Calculated properties

TaKOBr4 in C2 was studied in r2SCAN+rVV10, where its formation energy relative to the convex hull equals 0.0 meV atom⁻¹, its energy of cohesion equals 4.34 eV/atom, its ρ_calc equals 4.93 g/cm^3 and its energy of formation including the spin-orbit interaction equals -1.759 eV/atom. Rb3Bi2SbTe6 in C2/m was studied in r2SCAN+rVV10, where its formation energy relative to the convex hull equals 1 meV atom⁻¹, its energy of cohesion equals 2.80 eV/atom, its ρ_calc equals 5.72 g/cm^3 and its energy of formation including the spin-orbit interaction equals -0.640 eV/atom. Within r2SCAN+rVV10, SnBa3I2 in C2/m is found to have a formation energy relative to the convex hull of 0.0 meV atom⁻¹, an energy of cohesion of 3.63 eV/atom, a ρ_calc of 4.74 g/cm^3 and an energy of formation including the spin-orbit interaction of -1.445 eV/atom. Within r2SCAN+rVV10, PtCs2Br2Cl4 in I4/mmm is found to have a formation energy relative to the convex hull of 2 meV atom⁻¹, an energy of cohesion of 3.24 eV/atom, a ρ_calc of 4.65 g/cm^3 and an energy of formation including the spin-orbit interaction of -1.474 eV/atom. Au2Tl2P2Se6 in C2/m was studied in r2SCAN+rVV10, where its formation energy relative to the convex hull equals 0.0 meV atom⁻¹, its energy of cohesion equals 3.22 eV/atom, its ρ_calc equals 7.11 g/cm^3 and its energy of formation including the spin-orbit interaction equals -0.214 eV/atom. SnSbO4 in Cmmm was studied in r2SCAN meta-GGA, where its formation energy relative to the convex hull equals 118 meV atom⁻¹, its energy of cohesion equals 4.43 eV/atom, its ρ_calc equals 6.60 g/cm^3 and its energy of formation including the spin-orbit interaction equals -1.554 eV/atom. Within r2SCAN+U, Ca2TaWO6 in P21/c is found to have a formation energy relative to the convex hull of 65 meV atom⁻¹ and a ρ_calc of 7.32 g/cm^3. AuCuCs2F8 in Immm was studied in r2SCAN+U, where its formation energy relative to the convex hull equals 35 meV atom⁻¹, its ρ_calc equals 5.26 g/cm^3 and its energy of formation including the spin-orbit interaction equals -2.052 eV/atom. Ag5ScF8 in C2 was studied in r2SCAN meta-GGA, where its formation energy relative to the convex hull equals 29 meV atom⁻¹, its energy of cohesion equals 3.84 eV/atom and its ρ_calc equals 5.98 g/cm^3. Within r2SCAN+rVV10, RbNa2GaI4 in P2/m is found to have a formation energy relative to the convex hull of 79 meV atom⁻¹, an energy of cohesion of 2.70 eV/atom, a ρ_calc of 3.96 g/cm^3 and an energy of formation including the spin-orbit interaction of -1.189 eV/atom. Within r2SCAN+rVV10, Ag2TeI8 in C2/m is found to have a formation energy relative to the convex hull of 59 meV atom⁻¹, an energy of cohesion of 1.96 eV/atom, a ρ_calc of 5.00 g/cm^3 and an energy of formation including the spin-orbit interaction of -0.090 eV/atom. MnZnCl4 in P2/m was studied in r2SCAN+U+rVV10, where its formation energy relative to the convex hull equals 13 meV atom⁻¹ and its ρ_calc equals 3.31 g/cm^3. double perovskite OsScSr2O6 was studied in r2SCAN meta-GGA, where its formation energy relative to the convex hull equals 0.0 meV atom⁻¹, its energy of cohesion equals 6.07 eV/atom, its ρ_calc equals 6.59 g/cm^3 and its energy of formation including the spin-orbit interaction equals -2.793 eV/atom. CuGaF5 in Immm was studied in r2SCAN meta-GGA, where its formation energy relative to the convex hull equals 62 meV atom⁻¹, its energy of cohesion equals 3.97 eV/atom and its ρ_calc equals 4.42 g/cm^3. SnAg2BaTe3Se in P1 was studied in r2SCAN+rVV10, where its formation energy relative to the convex hull equals 40 meV atom⁻¹, its energy of cohesion equals 3.46 eV/atom, its ρ_calc equals 6.04 g/cm^3 and its energy of formation including the spin-orbit interaction equals -0.680 eV/atom. Within r2SCAN meta-GGA, CuPtSbSe3 in P212121 is found to have a formation energy relative to the convex hull of 20 meV atom⁻¹, an energy of cohesion of 3.62 eV/atom, a ρ_calc of 7.64 g/cm^3 and an energy of formation including the spin-orbit interaction of -0.324 eV/atom. Within r2SCAN+rVV10, Au2SeCl2 in P-1 is found to have a formation energy relative to the convex hull of 0.0 meV atom⁻¹, an energy of cohesion of 2.92 eV/atom, a ρ_calc of 7.79 g/cm^3 and an energy of formation including the spin-orbit interaction of -0.326 eV/atom. SnTl2F6 in P-3m1 was studied in r2SCAN meta-GGA, where its formation energy relative to the convex hull equals 0.0 meV atom⁻¹, its energy of cohesion equals 3.88 eV/atom, its ρ_calc equals 7.02 g/cm^3 and its energy of formation including the spin-orbit interaction equals -2.416 eV/atom. Within r2SCAN meta-GGA, K2SiO2(NH2)2 in P21/c is found to have a formation energy relative to the convex hull of 0.0 meV atom⁻¹, an energy of cohesion of 4.07 eV/atom and a ρ_calc of 2.27 g/cm^3. Within r2SCAN meta-GGA, Zn2HfF8 in C2/m is found to have a formation energy relative to the convex hull of 68 meV atom⁻¹, an energy of cohesion of 4.68 eV/atom, a ρ_calc of 5.53 g/cm^3 and an energy of formation including the spin-orbit interaction of -3.196 eV/atom. Within r2SCAN meta-GGA, MoBiO4F in P21/c is found to have a formation energy relative to the convex hull of 0.0 meV atom⁻¹, an energy of cohesion of 4.93 eV/atom, a ρ_calc of 6.07 g/cm^3 and an energy of formation including the spin-orbit interaction of -1.967 eV/atom. Within r2SCAN+rVV10, BaReCl6 in R-3 is found to have a formation energy relative to the convex hull of 23 meV atom⁻¹, an energy of cohesion of 3.94 eV/atom, a ρ_calc of 4.02 g/cm^3 and an energy of formation including the spin-orbit interaction of -1.665 eV/atom. Sr2BaS3 in Immm was studied in r2SCAN+rVV10, where its formation energy relative to the convex hull equals 19 meV atom⁻¹, its energy of cohesion equals 5.01 eV/atom and its ρ_calc equals 3.89 g/cm^3. Within r2SCAN+rVV10, PaK2Br6 in P21/c is found to have a formation energy relative to the convex hull of 0.0 meV atom⁻¹, an energy of cohesion of 3.83 eV/atom, a ρ_calc of 4.17 g/cm^3 and an energy of formation including the spin-orbit interaction of -1.870 eV/atom. Within r2SCAN meta-GGA, IrBiTe in P213 is found to have a formation energy relative to the convex hull of 0.0 meV atom⁻¹, an energy of cohesion of 4.18 eV/atom, a ρ_calc of 12.4 g/cm^3 and an energy of formation including the spin-orbit interaction of -0.232 eV/atom. Measurements on IrBiTe (mayingite, Pa-3) find a density of 12.77 g/cm³ (from X-ray cell). Within r2SCAN meta-GGA, ZrHgF5 in P21/c is found to have a formation energy relative to the convex hull of 2 meV atom⁻¹, an energy of cohesion of 4.78 eV/atom, a ρ_calc of 6.26 g/cm^3 and an energy of formation including the spin-orbit interaction of -3.270 eV/atom. C28H18Br4CuF2N2O2 in C2 was studied in r2SCAN+rVV10, where its formation energy relative to the convex hull equals 310 meV atom⁻¹, its energy of cohesion equals 5.10 eV/atom and its ρ_calc equals 2.17 g/cm^3. SnNp2Cs2Se6 in C2/m was studied in r2SCAN+rVV10, where its formation energy relative to the convex hull equals 37 meV atom⁻¹, its energy of cohesion equals 4.25 eV/atom and its ρ_calc equals 5.69 g/cm^3. Within r2SCAN+U+rVV10, Rb3Na3MnBr8 in R-3m is found to have a formation energy relative to the convex hull of 43 meV atom⁻¹ and a ρ_calc of 3.42 g/cm^3. Within r2SCAN+rVV10, boron nitride (BN) in P-6m2 is found to have a formation energy relative to the convex hull of 0.0 meV atom⁻¹, an energy of cohesion of 6.96 eV/atom and a ρ_calc of 2.34 g/cm^3. As measured, BN (phase not stated) has a cohesive energy of 308.48 kcal/mol (single crystal, atomization enthalpy at 298.15 K) and a density of 2.27 g/cm³ (ceramic). MnSiB2O6 in R-3 was studied in r2SCAN+U, where its formation energy relative to the convex hull equals 59 meV atom⁻¹ and its ρ_calc equals 3.84 g/cm^3. Within r2SCAN+rVV10, HgLiKBr4 in P21/m is found to have a formation energy relative to the convex hull of 47 meV atom⁻¹, an energy of cohesion of 2.58 eV/atom, a ρ_calc of 4.58 g/cm^3 and an energy of formation including the spin-orbit interaction of -1.257 eV/atom.